Simulation summary

Crystal, Symmetry, System, Functional, Remark, Result
Ni3Pd13, Amm2, -, r²SCAN, -, volume 14.3 Å³/atom
chalcopyrite BeSiAs2, -, hole transport, HSE06+SOC, -, highest power factor over relaxation time (300 K) 8.5 ×10¹⁰ W/(m K² s); highest power factor over relaxation time (600 K) 31 ×10¹⁰ W/(m K² s); highest power factor over relaxation time (900 K) 62 ×10¹⁰ W/(m K² s)
Lu2C3N6, R32, +1.5% biaxial strain in the (10-10) plane, r²SCAN, -, lowest optical phonon at the zone centre (negative if imaginary) 86.96 cm⁻¹; mean electronic relative permittivity 3.671; long-wavelength refractive index (mean over directions) 1.916
Pbca HfO2(010) on I-43d Sc4C3(100), -, -, r2SCAN+rVV10 with HSE06 band edges, -, valence offset (film less substrate) -5.26 eV; conduction offset (film less substrate) -0.22 eV
C8H7FO2, "P2_1/c, no. 14", -, r2SCAN+rVV10, -, hole mass (at 2° from a) 1.0 m_e; hole mass (at 2° from the normal to the ab plane) 4.9 m_e; hole mass (along b) 22 m_e
Li2Nb4O11, "C2/c, no. 15", -, r²SCAN, -, bulk over shear modulus 2.83; longitudinal sound speed 6.94 km/s; transverse sound speed 3.40 km/s; mean sound speed 3.82 km/s; Debye temperature 495 K; minimum lattice thermal conductivity 1.5 W/(m K)
ThPSe, "P4/nmm, no. 129", "(102) surface, ThP termination above 2 Se", r²SCAN, -, surface energy 0.85 J/m2
ZrRhSi3, "Cmmm, no. 65", -, r²SCAN, -, nearest neighbours (Rh–Si) 2.27 Å; nearest neighbours (Zr–Si) 2.92 Å
chalcopyrite-type CuPN2, -, interstitial N, HSE, -, transition level above valence band (+1/-1) 1.44 eV; transition level below conduction band (+1/-1) 1.85 eV; transition level above valence band (-1/-2) 1.76 eV; transition level below conduction band (-1/-2) 1.53 eV; transition level above valence band (-2/-3) 2.84 eV; transition level below conduction band (-2/-3) 0.45 eV
tetraindium triselenide, "Pnnm, no. 58", "Br-for-Se substitution, on the 4g position, fractional coordinates 0.34, 0.42, 0", HSE, -, transition level above valence band (+1/0) 0.60 eV; transition level below conduction band (+1/0) 0.00 eV
RbNaZn2Sb2, "P-3m1, no. 164", -, r2SCAN+SOC, -, r2SCAN gap with the coupling 0.83 eV
hexagonal Cr2AlC(0001)/hexagonal GaS(0001) stack, -, -, r2SCAN+rVV10 with HSE06 band edges, this method failed a lab check: a barrier's change between two metals on one substrate, electron barrier 0.601 eV; hole barrier 1.68 eV